## cubic VMnRuSi in F-43m
HSE results
theoretical smallest direct band-gap energy Eg,dir: 0.64 eV
theoretical band gap with SOC: 0.23 eV
theoretical smallest same-k valence-to-conduction gap with SOC: 0.63 eV